DFT results

When CaNiAl (Pnma) is calculated with r2SCAN, the principal component of the electric field gradient at the calcium site is 1.67 ×10²¹ V/m², the EFG asymmetry parameter η at the Ca site is 0.07, the absolute value of eQV_zz/h at the calcium nucleus is 1.64 MHz, the highest ν_NQR(Ca) is 0.352 MHz, the principal component of the electric field gradient at the nickel site is 1.66 ×10²¹ V/m² and the EFG asymmetry parameter η at the Ni site is 0.10.